Calculated properties

formula  symmetry  theory  result
tetragonal KRb3Li4Te4  I4mm  r2SCAN  cell volume (24 atoms) 768.3 Å³
RhGa2Al6  P-62m  HSE06  cell volume (9 atoms) 147.3 Å³